Computed values

- Rh3Pb2Se2 [R-3m]: PBEsol + spin-orbit coupling bulk resistivity at room temperature 85.0 uOhm cm
- Cs₂BiInBr₆ [P2₁/c]: r²SCAN+rVV10 hole effective mass perpendicular to the ab plane 0.15 m0, a-axis hole mass mh,a 0.20 m0, mh* along b 0.20 m0
- SrTcTeO₆ [P312]: r²SCAN distance to the convex hull 2 meV atom⁻¹, cohesive energy 4.94 eV per atom, mass density 5.29 g cm⁻³, formation energy E_f calculated with spin–orbit coupling (SOC) -1.889 eV per atom
- Cu₂InGaTe₄ [I4̄2m], (101) surface, In-terminated, with Te beneath, from the bulk band edges: HSE06 CBM depth below vacuum 4.16 eV